Crystal; Symmetry; Method; Remark; Result
orthorhombic MoWRu5Cu; Amm2; r2SCAN; -; "cell volume (16 atoms) 220.5 Å³; volume per atom 13.78 Å³"
rhombohedral CaCu2Al; R3m; r2SCAN; -; "unit-cell volume (hexagonal axes) 236.8 Å³; number of atoms in the cell 12; volume per atom 19.73 Å³"
monoclinic TlFeTe2; P2_1/c; HSE06; -; "volume of the conventional unit cell 554.4 Å³; number of formula units Z 4"
orthorhombic Ga3NP2; Imm2; AM05; -; "unit cell volume 201.4 Å³; number of atoms in the cell 12"
monoclinic PtTeI2; P2_1/m; r2SCAN+rVV10; -; "unit-cell volume 262.9 Å³; number of formula units Z 2; volume per atom 32.86 Å³"
rhombohedral Zr3S5Se; R3; HSE06+D3(BJ); -; "cell volume (hexagonal axes, Z = 3) 589.3 Å³; volume per atom 21.82 Å³"
rhombohedral MgHgS2; R-3m; PET-OMat-S+D3(BJ) (machine-learned potential); -; "cell volume (hexagonal axes) 282.8 Å³; number of atoms in the cell 12"
tetragonal HfCr5Ga2; P-4m2; HSE06; -; unit cell volume (Z = 1) 105.6 Å³
orthorhombic GaAl3P2As2; Cmm2; MS1; -; "conventional cell volume 350.2 Å³; number of formula units Z 2"
K3AlF6; R-3; PBEsol+D3(BJ); -; "unit cell volume (hexagonal axes) 446.5 Å³; number of formula units Z 3"
monoclinic Y2Zr2Se3S3; Pm; MACE-MPA-0 (machine-learned potential); -; conventional cell volume (10 atoms) 258.3 Å³
cubic TiCo4Ni; F-43m; r2SCAN; doubtful; "cell volume V 283.2 Å³; number of atoms in the cell 24"
trigonal Ti5Cu3Ru2; P3m1; PBEsol; -; "unit cell volume (10 atoms) 144.8 Å³; volume per atom 14.48 Å³"
orthorhombic AuHSe; Aem2; r2SCAN+D3(BJ); -; unit cell volume (Z = 4) 239.8 Å³
monoclinic Y3InGa3AlN8; Pm; LDA; -; "conventional cell volume 220.5 Å³; number of formula units Z 1; volume per atom 13.78 Å³"
trigonal Cd2HgSeTe2; P3m1; WC; -; unit cell volume (6 atoms) 195.6 Å³